DFT results

r2SCAN+rVV10 predicts that a-GeTeSe (atomic ratio Ge:Te:Se = 48:14:38) (remark: a learned potential made the glass) has a density of 4.97 g/cm³. r²SCAN gives TiSiC2 (space group R3m) (R3m site ordering, fraction of unlike pairs = 38%) a density of 3.543 g/cm³, a mean distance to the nearest neighbour of 1.933 Å, a lattice constant a of 3.184 Å and a lattice constant c of 64.04 Å. r²SCAN gives Au2Cd3 (space group P-3m1) a density of 11.45 g/cm³, an energy above competing phases of -8 meV/atom, a cohesive energy of 2.23 eV/atom and a states at Fermi level of 0.33 per eV per atom. r²SCAN predicts that Ca2SnGe2 (space group P4/mbm) has a density of 4.66 g/cm³, an energy above competing phases of 17 meV/atom, a cohesive energy of 3.65 eV/atom and a states at Fermi level of 0.39 per eV per atom. r2SCAN+rVV10 predicts that a-AsTeSe (atomic ratio As:Te:Se = 31:29:40) (remark: a learned potential made the glass) has a density of 4.869 g/cm³, a Young's modulus of 15.115 GPa, a mean coordination of 2.367, a mean bond length of 2.533 Å and a formation energy of 0.024 eV/atom. r²SCAN gives BaSc2Si3O10 (space group P21/m) a density of 3.93 g/cm³, an energy above competing phases of -6 meV/atom and a cohesive energy of 6.67 eV/atom. r²SCAN predicts that Y3Ru3Ga (space group Cmcm) has a density of 7.35 g/cm³, an energy above competing phases of 15 meV/atom, a cohesive energy of 5.32 eV/atom and a states at Fermi level of 0.61 per eV per atom. r2SCAN+rVV10 predicts that BiInNbTe5 (space group P1) has a density of 6.61 g/cm³, an energy above competing phases of 38 meV/atom, a cohesive energy of 3.44 eV/atom and a states at Fermi level of 0.17 per eV per atom.